Calculated properties

| crystal | symmetry | functional | result |
|---|---|---|---|
| TiGeSiO6 | P321 | DFT-HSE06 | volume of the unit cell (Z = 3) 243.0 Å³ |
| Li₂Rh₃Al₅ | I4/m, no. 87 | DFT-PBEsol | conventional cell volume (Z = 4) 532.4 Å³ |
| ZnTa₂O₆ | C2, no. 5 | DFT-r2SCAN | cell volume (18 atoms) 224.2 Å³; volume per atom 12.46 Å³ |
| Li₃Tc₂O₈ | R-3m, no. 166 | DFT-PBE | unit cell volume (hexagonal axes, 39 atoms) 485.2 Å³ |
| Hf₂Mo₃Pt | R-3m, no. 166 | r²SCAN+SOC | cell volume (hexagonal axes, Z = 3) 316.6 Å³; volume per atom 17.59 Å³ |
| Ca₃CuIn₃Si₂ | P-62m, no. 189 | DFT-r2SCAN | unit cell volume (Z = 1) 201.9 Å³ |
| Zr₃IBr₇ | P3m1, no. 156 | r²SCAN+rVV10 | unit cell volume 331.1 Å³; number of formula units Z 1 |
| HfNbO₄ | I4₁/a, no. 88 | DFT-r2SCAN | conventional cell volume (Z = 4) 263.7 Å³ |